Within DFT (r2SCAN), tetragonal HfZrTi2V2Ru2 (space group P-4m2) (remark: not the ground state; doubtful) is found to have a unit cell volume of 132.2 Å³ and a number of formula units Z of 1. Within DFT-PBEsol, TaNbSe5 (space group P2/m) is found to have a unit cell volume (Z = 2) of 392.0 Å³. monoclinic SrGa2O4 (space group P2_1/c) was studied in HSEsol, where its unit cell volume (56 atoms) equals 785.7 Å³ and its volume per atom equals 14.03 Å³. rhombohedral SrPdH6 (space group R-3m) was studied in DFT-PBEsol, where its unit cell volume (hexagonal axes, Z = 3) equals 236.5 Å³. monoclinic Hf4PdPtNi2Si4 (space group Pm) was studied in MACE-MPA-0 (machine-learned potential), where its unit cell volume (Z = 1) equals 208.0 Å³. Within PET-OMat-S (machine-learned potential), tetragonal SrRhGe3 (space group I4mm) is found to have a unit cell volume (10 atoms) of 206.4 Å³ and a volume per atom of 20.64 Å³. Within DFT (LDA), orthorhombic HfNb2C (space group Cmmm) is found to have a unit cell volume (8 atoms) of 123.9 Å³. Within DFT (r2SCAN), rhombohedral RhPt (space group R-3m) is found to have a unit cell volume (hexagonal axes) of 87.11 Å³ and a number of atoms in the cell of 6. Within MACE-MPA-0 (machine-learned potential), monoclinic In3Li5O4 (space group C2/m) (remark: doubtful: it relaxed to a cell whose proportions differ from the given one's by over 8%) is found to have a unit cell volume of 324.3 Å³, a number of atoms in the cell of 24 and a volume per atom of 13.51 Å³. monoclinic Li10BaLa4Al4SiO20 (space group Cm) was studied in hybrid DFT (HSE06), where its unit cell volume equals 913.6 Å³ and its number of formula units Z equals 2. monoclinic Sn2GeP4 (space group P2_1/m) was studied in DFT (r2SCAN), where its unit cell volume equals 384.0 Å³ and its number of formula units Z equals 2. trigonal WMoS3Te (space group P3m1) was studied in rev-vdW-DF2, where its unit cell volume (6 atoms) equals 117.3 Å³. tetragonal YRu2Si2 (space group I4/mmm) was studied in MACE-MPA-0 (machine-learned potential), where its unit cell volume equals 169.5 Å³ and its number of formula units Z equals 2. Within DFT (r2SCAN), trigonal Sc4In2O9 (space group P-3c1) is found to have a unit cell volume of 361.5 Å³ and a number of atoms in the cell of 30. triclinic C6H14Fe2N4O4Te2 (space group P-1) was studied in r2SCAN+D3(BJ), where its unit cell volume (32 atoms) equals 372.9 Å³ and its volume per atom equals 11.65 Å³. trigonal K3Mg3Co5Ir4O24 (space group P312) was studied in r2SCAN+rVV10, where its unit cell volume (39 atoms) equals 559.6 Å³.